Simulation summary

[Stillinger-Weber (force field)] sphalerite (zinc(II) sulfide): unit cell volume (Z = 4) = 158.0 Å³
[r2SCAN] LiZrS2 in R3m: unit cell volume (hexagonal axes) = 219.7 Å³, number of formula units Z = 3
[PBEsol] Cs3ZnCl5 in I4/mcm: unit cell volume = 1196 Å³, number of formula units Z = 4, volume per atom = 33.23 Å³
[PBEsol] lanthanum zirconate in Fd-3m: unit cell volume (88 atoms) = 1236 Å³
[OFR2] Hf2Ti2RuIr3 in Amm2: unit cell volume (16 atoms) = 257.0 Å³, volume per atom = 16.06 Å³
[PBE] B3 zinc(II) oxide: unit cell volume (8 atoms) = 99.60 Å³
[PBEsol] MnGaSi in P4/nmm: unit cell volume (Z = 2) = 72.28 Å³, volume per atom = 12.05 Å³
[r2SCAN] Zr3PtPd2Al3 in P-62m: unit cell volume = 159.7 Å³, number of atoms in the cell = 9, volume per atom = 17.74 Å³
[r2SCAN] CsPt2P2 in C2/m: unit cell volume = 247.3 Å³, number of formula units Z = 2
[PW91] B2 ruthenium aluminide in Pm-3m: unit cell volume = 27.17 Å³, number of atoms in the cell = 2
[EAM (force field)] MoAg in Cmme: unit cell volume = 134.1 Å³, number of formula units Z = 4
[PBE] double perovskite MgLa2TiO6: unit cell volume = 250.5 Å³, number of formula units Z = 2
[r2SCAN] LiAlCrVO7 in C2: unit cell volume = 491.5 Å³, number of atoms in the cell = 44
[r2SCAN] BaScAuS3 in P21/m: unit cell volume (12 atoms) = 278.6 Å³
[PET-OMAD-S (machine-learned potential)] zinc-blende SnC in F-43m: unit cell volume (Z = 4) = 127.5 Å³, volume per atom = 15.94 Å³
[r²SCAN+rVV10] lithium bismuthate in Pccn: unit cell volume (Z = 8) = 463.2 Å³
[PBE] Cr2Te3 in R-3: unit cell volume (hexagonal axes) = 754.4 Å³, number of atoms in the cell = 30, volume per atom = 25.15 Å³
[r²SCAN+rVV10] sodium magnesium hydride in R-3c: unit cell volume (hexagonal axes, 30 atoms) = 328.2 Å³
[rigid-ion Morse (force field)] Ge3SiO8 in Cmmm: unit cell volume (24 atoms) = 219.4 Å³, volume per atom = 9.140 Å³
[MACE-MPA-0 (machine-learned potential)] K4ZnAs2 in R-3m: unit cell volume (hexagonal axes, 21 atoms) = 782.4 Å³
[SevenNet-0 (machine-learned potential)] Ti3PtO in Pm-3m: unit cell volume (Z = 1) = 68.92 Å³
[rVV10] V2CAsP in P2/m: unit cell volume (Z = 2) = 130.6 Å³
[r²SCAN+U] GaHfMo3O8 in P63mc: unit cell volume (Z = 2) = 318.8 Å³
[LDA] Al2NiSi in P63/mmc: unit cell volume = 109.2 Å³, number of atoms in the cell = 8, volume per atom = 13.65 Å³